DFT results

| formula | space group | system | method | remark | result | observed |
|---|---|---|---|---|---|---|
| YTiZn2 | P4/mmm | - | r2SCAN | - | elastic constant (C11) 110 GPa; elastic constant (C12) 68.1 GPa; elastic constant (C13) 63.0 GPa; elastic constant (C33) 145 GPa; elastic constant (C44) 63.5 GPa; elastic constant (C66) 80.2 GPa | - |
| Tl3LaPu2S6 | C2/m | - | r2SCAN+rVV10 | - | energy above hull 4 meV/atom; cohesive energy 4.69 eV/atom; density 7.19 g/cm³ | - |
| Cu6Zn3Sn3Se4S8 | Cm | Mg incorporated on the Cu sublattice, 4b site (0.34, 0.24, 0.67), under growth conditions most favorable to the defect | r2SCAN with HSE06 band edges | - | formation energy with Fermi level in mid gap 0.55 eV | - |
| ScMnSi | P4/nmm | (100) surface, 9.4 Å film | r2SCAN | doubtful: it includes the strain energy of another functional's geometry | surface energy 1.94 J/m² | - |
| Ca4AlN | Cmcm | - | r2SCAN+rVV10 | - | log moment slope with log volume 0.22; hydrostatic bulk modulus 36.9 GPa | - |
| Ca3CuAg | P21/m | - | r2SCAN | - | plasma energy 3.5 eV; root mean square Fermi speed 0.47 ×10⁶ m/s; states of both spins at Fermi level 0.61 per eV per atom; electron phonon coupling lambda 0.23; transport electron phonon coupling 0.23; phonon energy below which half of the transport coupling lies 9.7 meV | - |
| CoSi | Pnma | - | PBEsol | - | density of states within about 0.2 eV of the Fermi level 0.596 states/eV per atom | - |
| C6H8Cl2N2O2Zn | Pc | - | r2SCAN+rVV10 | - | energy of formation -0.48 eV per atom | - |
| Y2Se3 | Fddd | - | HSE06 with spin–orbit coupling | - | undoped conductivity over relaxation time (900 K) 5e-05 ×10¹⁸ per Ω m s | - |
| V2O5 | C2/m | S incorporated on the O sublattice, Wyckoff 4i, at 0.15 0 0.48 in direct coordinates | DD-RSH-CAM | further charges may be stable | transition level above valence band (+4/0) 3.04 eV; transition level below conduction band (+4/0) 1.27 eV | - |
| MgSnAsP | Cc | - | HSE06 with spin–orbit coupling | - | undoped Seebeck coefficient (best conducting, 900 K) -443 μV/K; undoped Seebeck coefficient (second, 900 K) -603 μV/K; undoped Seebeck coefficient (third, 900 K) -684 μV/K | - |
| K3LiTl2I6 | C2/m | - | r2SCAN+rVV10 | - | nearest neighbours (Li–I) 3.16 Å; nearest neighbours (K–I) 3.42 Å; nearest neighbours (Tl–I) 3.44 Å | - |
| MnAu | Pm-3m | - | r2SCAN+rVV10 | doubtful: the cell's symmetry or starting geometry may have kept it from a lower structure | density of states within about 0.4 eV of the Fermi level 0.425 states/eV per atom; largest spin moment on one atom 4.285 μB; orbital moment of the most magnetic element -0.016 μB | MnAu (body-centred tetragonal, c/a < 1, P4/mmm): ordered moment = 4.2 μB (for Mn) |
| Mn17Fe12 | I-43m | - | r2SCAN | - | volume 13.1 Å³ per atom | - |
| LaPt4Al3 | R-3m | (11-20)-plane biaxial strain: +2.25% | r2SCAN-L | - | calculated band gap 0.00 eV | - |
| K3ScP2 | Ibam | - | r2SCAN+rVV10 | - | highest phonon frequency 351 cm-1; highest longitudinal phonon frequency at gamma 351 cm-1; mean phonon frequency 158 cm-1; Debye temperature of the mean phonon frequency 303 K; widest phonon gap 26 cm-1; zero point energy 29.4 meV/atom | - |
| Sr2Ge | P63/mmc | - | r2SCAN | - | states at the Fermi level 0.042 per eV per atom | - |
| Ta2O5(100) [C2/c] with a WSe2(0001) [P63/mmc] overlayer | - | - | r2SCAN+rVV10 | - | work of separation 0.400 J/m²; shortest distance across 3.08 Å; interface dipole -0.145 eV | - |
| In2Si2O7 | P21/c | - | r2SCAN | - | bulk modulus 157 GPa | - |
| RbCaPuBr6 | P-31c | - | r2SCAN+U | - | nearest neighbours (Pu–Br) 2.89 Å; nearest neighbours (Ca–Br) 2.90 Å; nearest neighbours (Rb–Br) 3.46 Å | - |
| MnAl3 | Fmmm | - | BLYP | - | net moment 0.44 μB per atom | - |
| CHN5O2 | P21 | - | r2SCAN+rVV10 | - | nearest neighbours (H–N) 1.02 Å; nearest neighbours (O–N) 1.21 Å; nearest neighbours (N–N) 1.31 Å; nearest neighbours (C–N) 1.32 Å | - |
| Ba2FeScO5 | P21/m | - | r2SCAN+U shifted to the HSE06 gap | - | refractive index at long wavelengths 1.99; electronic permittivity 3.95; refractive index at 589 nm 2.04; birefringence at long wavelengths 0.016; birefringence at 589 nm 0.018; Abbe number 28 | - |
| Sc2Ru4Al3 | P-3m1 | - | r2SCAN | - | interband ε2 (0.5 eV) 47; interband ε2 (0.75 eV) 32; interband ε2 (1 eV) 16; interband ε2 (1.25 eV) 21; interband ε2 (1.5 eV) 31; interband ε2 (2 eV) 23 | - |